DFT results

1. In2Ti4CO (P-3m1): PBEsol+DMFT electronic heat capacity coefficient 15.552 mJ/(mol K²)